Task: estimate the DFT-r2SCAN result for SrMg2Ag4 (I4/mmm).
Answer: plasma frequency 5.20 eV, rms Fermi velocity 7.48 ×10⁵ m/s, resistivity times mean free path 15.4 ×10⁻¹⁶ Ω m², lowest plasma frequency 5.16 eV, highest plasma frequency 5.26 eV and resistivity times mean free path along best axis 15.1 ×10⁻¹⁶ Ω m²

Task: estimate the r2SCAN shifted to the HSE06 gap result for Pb2HIO6 (P1).
Answer: refractive index at long wavelengths 2.06, electronic permittivity 4.26, refractive index at 589 nm 2.12, birefringence at long wavelengths 0.045, birefringence at 589 nm 0.047 and Abbe number 27

Q: What does r2SCAN+rVV10 give for a CdIn4As4Se(11-23) slab (R3m)?
A: The surface energy is 0.7 J/m².

Q: What does DFT-r2SCAN give for Ta4Ni3 (P6/mmm)?
A: The shear modulus is 128 GPa and the Young's modulus is 324 GPa.